Computed values

1. TiVCN [P3m1]: WC volume of the unit cell (Z = 1) 36.74 Å³
2. C5H5FBrN [P21/m]: r2SCAN+D3(BJ) volume of the conventional unit cell 315.0 Å³, number of atoms in the cell 26, volume per atom 12.12 Å³
3. ordered ZnSe$_{0.5}$Te$_{0.5}$ [P3m1]: GGA-PBE unit cell volume 105.5 Å³, number of atoms in the cell 4
4. LiY7Ir16O48 [P31m]: r²SCAN cell volume V (72 atoms) 892.8 Å³
5. Ti$_3$Cr$_2$Tc$_2$ [R$\bar{3}$m]: r²SCAN unit cell volume (hexagonal axes) 307.9 Å³, number of formula units Z 3
6. Cs$_2$OTe$_2$ [Cc]: r2SCAN+rVV10 unit cell volume 763.6 Å³, number of atoms in the cell 20, volume per atom 38.18 Å³
7. SnPt$_2$S$_2$TeSe$_3$ [Cm]: HSE06+D3(BJ) conventional cell volume 373.9 Å³, number of formula units Z 2
8. PbSnSbBi [R3m]: GGA-PBE unit cell volume (hexagonal axes) 414.7 Å³, number of atoms in the cell 12
9. Pd$_2$CuIn [P$\bar{6}$m2]: PW91 volume of the unit cell (Z = 1) 73.85 Å³
10. CaHgO2 [R-3m]: r2SCAN+rVV10 unit-cell volume (hexagonal axes) 203.5 Å³, number of formula units Z 3, volume per atom 16.96 Å³
11. In$_2$Se [P$\bar{3}$m1]: r2SCAN+rVV10 unit-cell volume (Z = 1) 80.19 Å³
12. AuCrTe$_4$ [P2$_1$/c]: r²SCAN volume of the unit cell 317.3 Å³, number of formula units Z 2
13. Ca$_8$As$_5$At [I$\bar{4}$]: r2SCAN+rVV10 unit cell volume (Z = 2) 738.6 Å³, volume per atom 26.38 Å³
14. L12 Fe$_3$Au: MACE-MPA-0 (machine-learned potential) unit cell volume 54.08 Å³, number of atoms in the cell 4, volume per atom 13.52 Å³
15. Li2Cr2[BO2(OH)]3(BO3) [P1]: r2SCAN+U cell volume V 194.6 Å³, number of atoms in the cell 23
16. GdFe2Ni3 [P6/mmm]: r²SCAN conventional cell volume 84.96 Å³, number of atoms in the cell 6